1. monoclinic Be4S3O (space group Cm): PBEsol mass per unit volume 2.518 g/cc, average nearest-neighbour interatomic distance 1.876 Å, a-axis lattice constant 12.03 Å, unit-cell parameter b 3.272 Å, unit cell dimension c 5.613 Å, angle between the a and c axes of the conventional cell 117.8 degrees